TaO2F (space group P3121) / r2SCAN / Fröhlich coupling constant for electrons 2.55 / large electron polaron binding energy 213.2 meV / mp* (large electron polaron) 1.086 m₀ / mean LO-phonon energy ELO 81 meV / clamped-ion dielectric constant ε∞ for polaron modeling 3.73 / zero-frequency permittivity ε(0) used in polaron modelling 23.3